Calculated properties

According to r²SCAN, orthorhombic TiWB2 [Amm2] has a unit cell volume of 81.92 Å³ and a number of atoms in the cell of 8. According to MACE-MPA-0+D3(BJ) (machine-learned potential), Cd3SbBr3 [Pm] has a cell volume (Z = 1) of 242.0 Å³. At the GGA-PBEsol level, cubic NiSi2 [Fm-3m] shows a conventional cell volume (12 atoms) of 156.7 Å³. According to PET-OMat-S (machine-learned potential), tetragonal BaSe2S [P-421m] has a cell volume of 232.1 Å³ and a number of formula units Z of 2.